Simulation summary

SnSe(010) [Cmcm] contacted by Au(100) [Fm-3m]
functional: r²SCAN+rVV10 with HSE06 band edges
remark: this method failed a lab check: a barrier's change between two metals on one substrate
electron barrier: 0.252 eV
hole barrier: 0.237 eV

ZrCo$_{2}$Zn (#123)
functional: r2SCAN
reflectance (450 nm): 54 %
reflectance (550 nm): 55 %
reflectance (633 nm): 55 %
reflectance (650 nm): 55 %